Simulation summary

Compound & Space group & Theory & Volume of the unit cell [Å³] & Number of formula units Z \\
\hline
hexagonal Lu2AsTe & P6_3/mmc & DFT (PBEsol) & 193.5 & 2 \\